First-principles data

B₂NAs [#156] by r2SCAN => cell volume (4 atoms) 39.15 Å³
α-tungsten silicide by rVV10 => unit cell volume 83.16 Å³, number of atoms in the cell 6, volume per atom 13.86 Å³
Al₄Ag₅ [#139] by EAM (force field) => volume of the conventional unit cell (18 atoms) 301.3 Å³
Sc3Si2S [Pmma] by r2SCAN => volume of the conventional unit cell (Z = 2) 233.9 Å³, volume per atom 19.49 Å³
NiCo₄Ti [#216] by PET-OMat-S (machine-learned potential) => unit cell volume (Z = 4) 285.8 Å³
Li7Pd [P-6m2] by r2SCAN => cell volume (Z = 1) 134.9 Å³
Nb₃B₂ [#127] by HSE06 => unit-cell volume (Z = 2) 125.4 Å³
NbW2 [Fd-3m] by r2SCAN => volume of the unit cell 419.2 Å³, number of atoms in the cell 24
Mg₂Si₂AsP₃ [#5] by r2SCAN => volume of the conventional unit cell (16 atoms) 342.2 Å³
IrBi₂₄Sb₇Se₄₈ [#8] by r2SCAN+rVV10 => cell volume V 4661 Å³, number of formula units Z 2, volume per atom 29.13 Å³
Cs2Li2ZrSe4 [C222] by PBEsol => unit cell volume (18 atoms) 554.7 Å³
BeSiAs₂ [#26] by HSE06 => unit cell volume (8 atoms) 150.7 Å³